Computed values

r²SCAN run on HfZnPN in R-3m, rhombohedral finished: conduction-band density-of-states effective mass = 2.1 m0, electron effective density of states (Nc) at 300 K = 7.7e+19 cm⁻³, energy separation between the two lowest conduction bands = 0.92 eV, m_h* = 0.37 m0, valence-band density-of-states effective mass = 0.84 m0, N_V (300 K) = 1.9e+19 cm⁻³
r²SCAN run on Mg4Pt2Ag3 in C2/m finished: Pt 5d partial density of states at the Fermi level per eV per Pt atom = 0.20, Ag 4d partial density of states at the Fermi level per eV per Ag atom = 0.037
r²SCAN run on PrAl2Si2 in P-3m1, trigonal finished: plasma frequency ω_p = 4.5 eV, rms electron speed at E_F = 0.70 ×10⁶ m/s, logarithmic average phonon frequency ω_log = 20 meV, root-mean-square phonon energy ħω_2 weighted by electron–phonon coupling = 28 meV, Eliashberg function moment 2∫ω α²F(ω) dω = 230 meV², median phonon energy weighted by α²F(ω)/ω = 20 meV
r2SCAN+rVV10 run on Bi15AuO8F32 in P1, triclinic finished: calculated band gap E_g = 2.80 eV